First-principles data

[PBE] LaLuO3 [R-3c]: volume of the unit cell (hexagonal axes, 30 atoms) = 444.5 Å³